Calculated properties

francium platinum sulfide Fr2Pt3S4 (Fmmm, no. 69) by r2SCAN+rVV10 shifted to the HSE06 gap → refractive index along the a axis at 589 nm 2.71, refractive index along the b axis at 589 nm 2.72, c-axis refractive index at 589 nm 2.57
Mo6GaSi (Pm-3) by r2SCAN → mean atomic volume 14.8 Å³/atom
La-Mg-Au-Al compound LaMg2Au4Al (R-3m, no. 166) by r2SCAN → zz component of the La electric-field-gradient tensor in its principal axis system 1.80 ×10²¹ V/m², lanthanum electric field gradient (EFG) asymmetry parameter 0.00, abs(CQ) for La 8.98 MHz, highest NQR transition frequency for La 1.92 MHz, zz component of the Mg electric-field-gradient tensor in its principal axis system 0.71 ×10²¹ V/m², magnesium electric field gradient (EFG) asymmetry parameter 0.00
Y-Ag-Zn compound Y2Ag5Zn5 (Pmmm, no. 47) by r2SCAN → elastic constant C44 38.3 GPa, elastic constant C55 33.4 GPa, elastic constant C66 33.1 GPa
PdAu2Sn6 (C2/m), (100) surface, 5.0 Å film by HSE06 → D(E) averaged from about 0.2 eV below to about 0.2 eV above EF 0.403 states/eV per atom
Cu3Au-type MgPt3 by LDA → bulk modulus B0 229 GPa
PdTe (R-3m) by r2SCAN+rVV10 → ρλ product along the least favorable axis 15.3 ×10⁻¹⁶ Ω m²
Ti-Cu-Al compound Ti2CuAl3 (R-3m, no. 166) by PBEsol → lowest zone-centre optic mode frequency (negative when imaginary) 113.2 cm^-1